First-principles data

| Crystal | Symmetry | System | Theory | Result |
|---|---|---|---|---|
| Ti4MnSi3 | I4/mcm | - | r2SCAN | magnetization M 0.00 Bohr magnetons per atom |
| laurionite-type barium hydroxychloride | - | - | r²SCAN+rVV10 | mass density 4.44 g/cc; signed distance to the hull of all other phases (positive above) -32 meV/atom; atomisation energy per atom 4.59 eV atom⁻¹ |
| rhombohedral KO3Br | R3m, no. 160 | - | PET-OMAD-S (machine-learned potential) | single-crystal elastic constant C44 16.28 GPa; polycrystalline Poisson's ratio ν (Hill average) 0.183; longitudinal wave speed c_L in a polycrystal 3.360 km s⁻¹; shear sound speed (polycrystalline) 2.092 km s⁻¹; Debye temperature derived from elastic moduli 267.8 K |
| Ti2AsPCl2 | Pm | sheet, 1 layer | PET-MAD-S 1.6+D3(BJ) (machine-learned potential) | energy of cleavage 0.45 J m-2 |
| Os2ZrAl | Fm-3m | - | PBE | magnetization M 0.00 Bohr magnetons per atom |
| hexagonal BiTeF | P6_3mc, no. 186 | - | PBEsol+D3(BJ) | hole conductivity effective mass (directional harmonic mean) 0.344 m₀; modulus of rigidity (Hill average) 9.61 GPa; isotropic Young's modulus in the Voigt–Reuss–Hill (VRH) scheme 26.82 GPa; single-crystal elastic constant C11 76.79 GPa; single-crystal elastic constant C12 32.74 GPa |
| trigonal Ti2Ta3C4S | P-3m1, no. 164 | - | r²SCAN+rVV10 | volume per atom 12.2 A^3/atom |
| monoclinic In4Sn | P2_1/m, no. 11 | - | r²SCAN+rVV10 | volume per atom 26.6 A^3/atom |